Q: What does r²SCAN give for GdCuO2 in P63/mmc?
A: The magnitude of e²qQ/h at the Cu site is 48.4 MHz, the max. NQR freq. (Cu) is 24.2 MHz, the principal EFG component V_zz at the O site is 4.64 ×10²¹ V/m², the (V_xx − V_yy)/V_zz at the O site is 0.00, the magnitude of e²qQ/h at the O site is 2.87 MHz and the max. NQR freq. (O) is 0.861 MHz.

Q: What does r²SCAN+rVV10 give for C12H19CuN5O2S in P-1?
A: The magnitude of e²qQ/h at the S site is 35.0 MHz and the max. NQR freq. (S) is 18.0 MHz.

Task: estimate the r²SCAN+U+rVV10 result for CsRbFeCl4 in P-1.
Answer: magnitude of e²qQ/h at the Rb site 11.1 MHz, max. NQR freq. (Rb) 6.20 MHz, principal EFG component V_zz at the Fe site 19.0 ×10²¹ V/m² and (V_xx − V_yy)/V_zz at the Fe site 0.13

Task: estimate the r²SCAN result for Au4InGa2 in R-3m.
Answer: magnitude of e²qQ/h at the Ga site 6.66 MHz and max. NQR freq. (Ga) 3.33 MHz

Task: estimate the r²SCAN+U+rVV10 result for CeMnBr6 in P-31m.
Answer: magnitude of e²qQ/h at the Br site 98.1 MHz and max. NQR freq. (Br) 53.4 MHz

Task: estimate the r²SCAN+U result for BiNiRhO6 in P42nm.
Answer: magnitude of e²qQ/h at the Ni site 4.42 MHz, max. NQR freq. (Ni) 2.25 MHz, principal EFG component V_zz at the Rh site 12.4 ×10²¹ V/m² and (V_xx − V_yy)/V_zz at the Rh site 0.03

Q: What does r²SCAN give for MgPt6In in P4/mmm?
A: The magnitude of e²qQ/h at the In site is 20.6 MHz and the max. NQR freq. (In) is 3.43 MHz.

Task: estimate the r²SCAN result for Sc2Ir5GaB2 in P4/mbm.
Answer: magnitude of e²qQ/h at the Ga site 19.8 MHz, max. NQR freq. (Ga) 9.90 MHz, principal EFG component V_zz at the B site 0.31 ×10²¹ V/m², (V_xx − V_yy)/V_zz at the B site 0.99, magnitude of e²qQ/h at the B site 0.308 MHz and max. NQR freq. (B) 0.177 MHz

Q: What does r²SCAN give for HfTi in Cmcm?
A: The magnitude of e²qQ/h at the Ti site is 4.01 MHz and the max. NQR freq. (Ti) is 0.853 MHz.

Task: estimate the r²SCAN result for SrCu3Ga2 in P6/mmm.
Answer: magnitude of e²qQ/h at the Cu site 4.95 MHz, max. NQR freq. (Cu) 2.52 MHz, principal EFG component V_zz at the Ga site -7.26 ×10²¹ V/m², (V_xx − V_yy)/V_zz at the Ga site 0.00, magnitude of e²qQ/h at the Ga site 30.0 MHz and max. NQR freq. (Ga) 15.0 MHz

Q: What does r²SCAN give for KAg2AsO4 in I-42m?
A: The magnitude of e²qQ/h at the O site is 7.30 MHz and the max. NQR freq. (O) is 2.09 MHz.

Task: estimate the r²SCAN result for Ca2CrH6 in Fm-3m.
Answer: magnitude of e²qQ/h at the Cr site 22.9 MHz, max. NQR freq. (Cr) 11.5 MHz, principal EFG component V_zz at the H site 0.60 ×10²¹ V/m², (V_xx − V_yy)/V_zz at the H site 0.29, magnitude of e²qQ/h at the H site 0.042 MHz and max. NQR freq. (H) 0.034 MHz

Task: estimate the r²SCAN result for BiMgTeO6 in P-31c.
Answer: magnitude of e²qQ/h at the Mg site 4.10 MHz, max. NQR freq. (Mg) 1.23 MHz, principal EFG component V_zz at the Te site 3.07 ×10²¹ V/m², (V_xx − V_yy)/V_zz at the Te site 0.00, principal EFG component V_zz at the O site 12.7 ×10²¹ V/m² and (V_xx − V_yy)/V_zz at the O site 0.73

Q: What does r²SCAN give for Ag2TiGeO5 in Cmc21?
A: The magnitude of e²qQ/h at the Ge site is 27.0 MHz and the max. NQR freq. (Ge) is 4.48 MHz.

Q: What does r²SCAN give for lanthanum copper oxysulfide in P4/nmm?
A: The magnitude of e²qQ/h at the Cu site is 4.71 MHz, the max. NQR freq. (Cu) is 2.36 MHz, the principal EFG component V_zz at the O site is 0.94 ×10²¹ V/m², the (V_xx − V_yy)/V_zz at the O site is 0.00, the magnitude of e²qQ/h at the O site is 0.583 MHz and the max. NQR freq. (O) is 0.175 MHz.

Q: What does r²SCAN+rVV10 give for KZrPS5 in C2/m?
A: The magnitude of e²qQ/h at the Zr site is 16.4 MHz, the max. NQR freq. (Zr) is 4.50 MHz, the principal EFG component V_zz at the P site is -2.78 ×10²¹ V/m² and the (V_xx − V_yy)/V_zz at the P site is 0.85.